- Li3LaBi2 (space group P-3m1, trigonal), at a temperature of 300 K: r²SCAN frequency ω at which the normalized cumulative κ_L of 100 nm grains reaches 50% 47 cm⁻¹, frequency ω at which the normalized cumulative κ_L of 100 nm grains reaches 90% 78 cm⁻¹
- Hf6FeGa2 (space group P-62m, hexagonal): r2SCAN + SOC orbital magnetic moment of iron with spins along [210] 0.022 μB
- AlB6As7 (space group R3): GW (G0W0 from HSE06) calculated band gap 2.1 eV
- PuIn3 (space group P4/mmm), +2.4% biaxial strain in the (001) plane, other dimensions held: HSE (remark: not the ground state) calculated band gap 0.0 eV
- TiO2 glass, interstitial Au, site-averaged: HSE (remark: this method failed its lab check; a learned potential made the glass; the carrier often lies away from the defect) (+/0) CTL above the VBM 3.56 eV, (+/0) CTL below the CBM 0.68 eV, (0/−) CTL above the VBM 3.54 eV, (0/−) CTL below the CBM 0.71 eV, (+/−) CTL above the VBM 3.55 eV, (+/−) CTL below the CBM 0.69 eV
- Co2RhIrSe8 (space group P2/m, monoclinic): r²SCAN DOS at the Fermi level (SOC included) 0.29 per eV per atom
- beta-Si3N4, Si-site B: HSE total magnetic moment in charge state 0 1 μB, total magnetic moment in charge state -1 0 μB
- SnN2Te2 (space group C2/m): r2SCAN+rVV10 mean Sn Bader volume 20.2 Å^3, mean N Bader volume 19.9 Å^3, mean Te Bader volume 42.9 Å^3
- Sr2Zn3Al4Sn (space group P-4m2, tetragonal): r²SCAN ρ × λ (worst axis) 63.6 ×10⁻¹⁶ Ω m²
- Y4C7 (space group P21/c), electrons: r2SCAN + SOC (remark: The undoped crystal's own electrons and holes change the coefficient by 10 μV/K or more up to 10¹⁹ per cm³ at 300 K, up to 10¹⁹ at 600 K and up to 10²⁰ at 900 K, and the second set's often at heavier doping and lower temperature too. Those values hang on the gap, and on giving electrons and holes the same relaxation time. r2SCAN usually makes a gap too narrow. HSE06 gives these bands a gap of 0.33 eV) Seebeck coefficient α for a doping density of 1e+18/cm³ at 900 K -48 μV/K, Seebeck coefficient α for a doping density of 1e+19/cm³ at 900 K -65 μV/K, Seebeck coefficient α for a doping density of 1e+20/cm³ at 900 K -128 μV/K
- BiVO4 (space group Pbcn, orthorhombic), hole self-trapping: r²SCAN E_trap 0.15 eV, level position above the VBM 1.41 eV, structural distortion energy ΔE_dist 1.26 eV
- bilayer with PtSeTe on top of PtSTe: r2SCAN+rVV10 E_b 14.13 meV/Å², interface spacing 3.852 angstrom, interfacial dipole shift 0.017 eV
- ScMg2BTe (space group P4/mmm, tetragonal): r2SCAN+rVV10 mean atomic volume 20 Å³ per atom
- Ti3ZnC2 (space group P6_3/mmc, hexagonal): r²SCAN wavelength at the reflectance minimum 650 nm, R at the reflectance dip 37 %
- Mg4AgAu5 (space group P4/mmm): r²SCAN bandgap calculated with spin–orbit coupling (SOC) 0.00 eV
- α-BaCu2S2(001) grown on trigonal SrMg2Bi2(0001): r2SCAN+rVV10 with HSE06 band edges ΔE_v (film relative to the substrate) -0.96 eV, ΔE_c (film relative to the substrate) 0.50 eV